First-principles data

Compound	Symmetry	Method	Remark	Total magnetic moment [μB/formula unit]
Pd$_{7}$Np	Fm$\bar{3}$m, #225	r2SCAN meta-GGA	-	0.00
Rb2CuScCl6	Fm-3m	r²SCAN+U+rVV10	-	0.00
InAuLi$_{2}$	F$\bar{4}$3m, #216	DFT (PBE)	-	0.00
ZrB	R-3m	DFT (PBE)	-	0.00
Ti3RuCd2	P4/mmm	r²SCAN-L	-	0.37
Na9FeMo6O24	R-3	r²SCAN+U	-	5.00
NiCoBr$_{4}$	C2/m, #12	DFT-LDA	another spin order may be lower	4.40
YTlCl$_{2}$F$_{2}$	P4/mmm, #123	r2SCAN meta-GGA	-	0.00